Simulation summary

formula, space group, theory, static dielectric constant ε0
Sr4Cu2O7, P21/c, DFT (r2SCAN), 14.6